Formula & Space group & System & Method & Harmonic vibrational heat capacity at T = 298 K using a machine-learning force field (MLFF) [J/(mol K)] \\
\hline
Zn12Mg3GeSe16 & I-43m & element: Ge & a learned potential, harmonic, at constant volume, on a structure that the potential relaxed and DFT didn't & 752 \\
CuY3O5 & P2_1/m & - & PET-MAD, harmonic, at constant volume, on a structure that the potential relaxed and DFT didn't & 181.8 \\
TiNa3CsS4 & P-43m & - & a learned potential, harmonic, at constant volume, on a structure that the potential relaxed and DFT didn't & 206.1 \\
Al2Te2S & Cc & - & PET-MAD, harmonic, at constant volume, on a structure that the potential relaxed and DFT didn't & 112.0 \\
Zr2LiS3 & P3_1 & - & a learned potential, harmonic, at constant volume, without any electrons' part, on a structure that the potential relaxed and DFT didn't & 130.8 \\
germanium carbide (GeC) & P2_1/m & - & PET-MAD, harmonic, at constant volume, on a structure that the potential relaxed and DFT didn't & 31.8 \\
NbCrYO6 & Pc & - & PET-OMat, harmonic, at constant volume, on a structure that the potential relaxed and DFT didn't & 171.9 \\
WIn2N2 & P6_3/mmc & - & PET-MAD, harmonic, at constant volume, on a structure that the potential relaxed and DFT didn't & 101.5 \\
RuNiW & P-6m2 & - & PET-OMat, harmonic, at constant volume, on a structure that the potential relaxed and DFT didn't & 70.5 \\
ScY3Si3 & Pmc2_1 & - & PET-OMat, harmonic, at constant volume, on a structure that the potential relaxed and DFT didn't & 161.7 \\
Au4SrS3 & P2_1/m & - & PET-MAD, harmonic, at constant volume, on a structure that the potential relaxed and DFT didn't & 186.4 \\
molybdenum ditelluride (MoTe2) & P6_3/mmc & at: M & a learned potential, harmonic, at constant volume, without any electrons' part, on a structure that the potential relaxed and DFT didn't & 70.5 \\
Co5Ge2B & I4/mcm & - & a learned potential, harmonic, at constant volume, without any electrons' part, on a structure that the potential relaxed and DFT didn't & 177.6 \\
V2OS3 & Pm & - & PET-OMat, harmonic, at constant volume, on a structure that the potential relaxed and DFT didn't & 126.6 \\
Y3CuAs2O2 & Pnma & - & PET-MAD, harmonic, at constant volume, on a structure that the potential relaxed and DFT didn't & 177.6 \\
Zr3BN5 & Pnma & - & PET-MAD, harmonic, at constant volume, on a structure that the potential relaxed and DFT didn't & 154.8 \\